Ca2RhSi [No. 26] by DFT-r2SCAN => volume of the conventional unit cell (Z = 18) 1655 Å³, volume per atom 22.98 Å³
GaGe2Sb [I-42d] by DFT-PBEsol => volume of the conventional unit cell (Z = 4) 413.9 Å³
BiAlO3 [No. 12] by DFT-PBE => volume of the conventional unit cell (Z = 4) 260.0 Å³, volume per atom 13.00 Å³
Sb2WS6 [No. 41] by PET-OMAD-S (machine-learned potential) => volume of the conventional unit cell 826.0 Å³, number of atoms in the cell 36